Computed values

## Pt2CuAl (space group P4/mmm)
MACE-MPA-0 (machine-learned potential) results
lowest zone-centre optic mode frequency (negative when imaginary): 99.94 cm^-1

## Ti3Ru3BeGe2 (space group P-62m)
r2SCAN results
density: 8.11 g/cm³
crystal binding energy relative to isolated atoms: 5.70 eV per atom
total DOS at the Fermi energy: 0.10 per eV per atom

## Be2UO5 (space group R-3m)
r2SCAN+rVV10 results
total magnetic moment per atom: 0.00 μ_B/atom

## EuGaSi (space group P6_3/mmc)
r2SCAN results
formation enthalpy: -0.64 eV per atom

## cubic sodium selenoantimonate (space group I-43m)
G0W0 with spin-orbit coupling results
calculated Eg: 2.48 eV

## Cs2LiYF6 (space group Fm-3m)
DD-r2SCANH with spin-orbit coupling results
excess of the smallest direct bandgap over the fundamental bandgap at the DD-r2SCANH level: 0.00 eV

## Li3AgCl4 (space group Pm-3m)
PBE results
cell volume per atom: 19.1 Å3/atom

## K2PtP2 (space group Cmcm)
r2SCAN+rVV10 results
highest Γ-point phonon frequency without LO–TO splitting: 504 cm^-1